r2SCAN with spin–orbit coupling predicts that Sr2Al3O6F (P-1, triclinic) has a valence spin splitting of 0.00 meV, a valence spin splitting coefficient α of 0.00 eV Å, a conduction spin splitting of 0.00 meV and a conduction spin splitting coefficient α of 0.00 eV Å.

r2SCAN with spin–orbit coupling predicts that Sn4SiSe6 (Cc, monoclinic) has a valence spin splitting of 39 meV and a conduction spin splitting of 94 meV.

r2SCAN with spin–orbit coupling predicts that RbCeF5 (C2/c, monoclinic) has a valence spin splitting of 0.00 meV, a valence spin splitting coefficient α of 0.00 eV Å, a conduction spin splitting of 0.00 meV and a conduction spin splitting coefficient α of 0.00 eV Å.

r2SCAN with spin–orbit coupling predicts that (H3O)Ag(HSO4)2 (P21/c, monoclinic) has a valence spin splitting of 0.00 meV, a valence spin splitting coefficient α of 0.00 eV Å, a conduction spin splitting of 0.00 meV and a conduction spin splitting coefficient α of 0.00 eV Å.

r2SCAN with spin–orbit coupling predicts that InIBr (C2) has a valence spin splitting of 28 meV, a valence spin splitting coefficient α of 0.39 eV Å and a conduction spin splitting of 94 meV.

r2SCAN with spin–orbit coupling predicts that C11H11F2NO3 (P21) has a valence spin splitting of 0.00 meV and a conduction spin splitting of 0.00 meV.

r2SCAN with spin–orbit coupling predicts that InHf2(PO4)3 (R-3c, rhombohedral) has a valence spin splitting of 0.00 meV, a valence spin splitting coefficient α of 0.00 eV Å, a conduction spin splitting of 0.00 meV and a conduction spin splitting coefficient α of 0.00 eV Å.

r2SCAN with spin–orbit coupling gives C12H12F5NO4Ti (P-1, triclinic) a valence spin splitting of 0.00 meV, a valence spin splitting coefficient α of 0.00 eV Å, a conduction spin splitting of 0.00 meV and a conduction spin splitting coefficient α of 0.00 eV Å.